- Ca(NH3)2(BH4)2 (Pbcn): r2SCAN+rVV10 vibrational free energy (50 K) 223 meV/atom, vibrational free energy (100 K) 222 meV/atom, vibrational free energy (200 K) 216 meV/atom, vibrational free energy (298 K) 206 meV/atom, vibrational free energy (600 K) 155 meV/atom, vibrational free energy (1000 K) 50 meV/atom
- RbPuTeBr2 (Cmcm): r2SCAN+rVV10 energy above hull 67 meV/atom, cohesive energy 3.75 eV/atom, density 5.50 g/cm³, formation energy with spin-orbit coupling -1.734 eV/atom
- Pd4Ge3Si (Pm): r²SCAN states at the Fermi level per eV per atom of its element (Pd 4d) 0.17, states at the Fermi level per eV per atom of its element (Ge 4s) 0.073, states at the Fermi level per eV per atom of its element (Ge 4p) 0.25, states at the Fermi level per eV per atom of its element (Si 3p) 0.24
- ScCo2NiC (P4/mmm): r2SCAN+SOC orbital moments (spins along a, C) 0.002 μB
- Na5CoH8 (Cmmm): r2SCAN shifted to the HSE06 gap refractive index at long wavelengths 1.61, electronic permittivity 2.58, refractive index at 589 nm 1.64, birefringence at long wavelengths 0.018, birefringence at 589 nm 0.021, Abbe number 28
- KFe(SeO4)2 (R-3): HSE sizes of the largest moments within atomic spheres (Fe) 4.10 μB
- HgAsAlSeTe3 (P1): HSE lowest optical phonon at the zone centre (negative if imaginary) 31.65 cm⁻¹
- Ag2GeO3 (P2_12_12_1): r2SCAN+rVV10 formation energy -0.99 eV per atom